We ran r2SCAN meta-GGA on BaCuZnSi2 (I-4m2) and found that its average imaginary part of the interband relative permittivity (800–2500 nm) is 14. We ran r2SCAN meta-GGA on CaFeRuSi2 (I-4m2) and found that its average imaginary part of the interband relative permittivity (800–2500 nm) is 22. When V3CrMn4 (P4/mmm) is calculated with r2SCAN meta-GGA, the average imaginary part of the interband relative permittivity (800–2500 nm) is 18. We ran r2SCAN meta-GGA on Ti$_{2}$PdIn (#123) and found that its average imaginary part of the interband relative permittivity (800–2500 nm) is 32. When ZrPd4Pt (Cmmm) is calculated with r2SCAN meta-GGA, the average imaginary part of the interband relative permittivity (800–2500 nm) is 35. We ran r2SCAN meta-GGA on Zr$_{4}$Pt$_{2}$O (#139) and found that its average imaginary part of the interband relative permittivity (800–2500 nm) is 33. When Sc$_{3}$NiRh$_{2}$Sn$_{3}$ (#189) is calculated with r2SCAN meta-GGA, the average imaginary part of the interband relative permittivity (800–2500 nm) is 18. We ran r2SCAN meta-GGA on HfZr$_{2}$Ga$_{9}$ (#123) and found that its average imaginary part of the interband relative permittivity (800–2500 nm) is 37.